Calculated properties

tetragonal ordered CdGe₀.₅Si₀.₅As₂ (I-4)
functional: HSE06
lowest zone-center optical phonon frequency (negative if imaginary): 50.82 cm-1

trigonal Tl₂Te (P-3m1)
functional: HSE06
lowest zone-center optical phonon frequency (negative if imaginary): 48.45 cm-1

tetragonal TiTaSb (I4/mmm), shear strain of +3.6% between the [001] and [110] directions
functional: r2SCAN
lowest zone-center optical phonon frequency (negative if imaginary): 98.43 cm-1

hexagonal Mn₂Ge (P6₃/mmc)
functional: SevenNet-0 (machine-learned potential)
lowest zone-center optical phonon frequency (negative if imaginary): -105.4 cm-1

trigonal Ba₂CoZnO₂Se₂ (P3m1), using the Sr₂CoZnO₂Se₂ cell parameters
functional: HSE06
lowest zone-center optical phonon frequency (negative if imaginary): 61.72 cm-1

cubic ZnO (F-43m), uniaxially strained by -1.6% along [110]
functional: optB86b-vdW
lowest zone-center optical phonon frequency (negative if imaginary): 376.0 cm-1

tetragonal MgIr₂In (P4/mmm)
functional: PET-OMat-S (machine-learned potential)
lowest zone-center optical phonon frequency (negative if imaginary): 63.72 cm-1

Ti2AgB2 (Cmmm)
functional: r2SCAN
lowest zone-center optical phonon frequency (negative if imaginary): 145.5 cm-1